DFT results

Si₀.₆₁Al₀.₃₄Sc₀.₀₅O₁.₁₄N₀.₄₄ glass by a learned potential → mass density (ρ) 2.736 g/cm3, number density 80.321 atoms/nm³, average cation CN 4.154
KSrCoH₆ (space group F-43m, No. 216) by r2SCAN → theoretical direct band gap 2.42 eV